DFT results

piemontite (Ca2MnAl2Si3O13H) by r2SCAN+U -> conventional cell volume 460.2 Å³, number of atoms in the cell 44
SrPb(SeO4)2 (space group I-4) by r2SCAN -> volume of the conventional unit cell (24 atoms) 339.4 Å³
VTiGe (space group I4/mmm, tetragonal) by HSE12s -> unit cell volume (12 atoms) 176.6 Å³
Sc2In3B2N7 (space group I4mm) by PBEsol -> cell volume V (28 atoms) 310.4 Å³, volume per atom 11.09 Å³
C10H22Cl2CuN2O8S2 (space group P-1, triclinic) by r2SCAN+rVV10 -> conventional cell volume 427.7 Å³, number of formula units Z 1
Ni4TiZrHfAs2P2 (space group Pm, monoclinic) by r2SCAN -> cell volume (11 atoms) 161.0 Å³, volume per atom 14.64 Å³
MoWO6 (space group P21, monoclinic) by r2SCAN -> cell volume V 218.9 Å³, number of formula units Z 2
AgHoSe2 (space group I41/amd, tetragonal) by PBEsol -> unit cell volume (Z = 4) 368.0 Å³
HfNH (space group F-43m, cubic) by PET-OMAD-S (machine-learned potential) -> cell volume (Z = 4) 118.8 Å³
AuInTeSe (space group P1) by r2SCAN-L -> conventional cell volume 241.2 Å³, number of formula units Z 2
MnCu2SiS4 (space group Pmn21) by HSE06 -> conventional cell volume (16 atoms) 302.2 Å³, volume per atom 18.88 Å³
AlInN2 (space group R-3m, rhombohedral) by LDA -> volume of the unit cell (hexagonal axes) 122.4 Å³, number of atoms in the cell 12
AuCoNbY (space group Amm2, orthorhombic) by SevenNet-l3i5 (machine-learned potential) -> volume of the conventional unit cell 153.1 Å³, number of atoms in the cell 8
OsSrK2O6 (space group Fm-3m, cubic) by PBEsol -> unit cell volume 620.5 Å³, number of formula units Z 4
In2Ag2TeSe3 (space group C2, monoclinic) by r2SCAN+rVV10 -> unit cell volume 463.5 Å³, number of atoms in the cell 16
In2Au3Pr (space group P63/mmc, hexagonal) by PBEsol -> unit-cell volume 256.9 Å³, number of atoms in the cell 12, volume per atom 21.41 Å³